Computed values

SrCaCdAsP (Cmc21); r2SCAN+rVV10; effective mass of electrons 0.38 m₀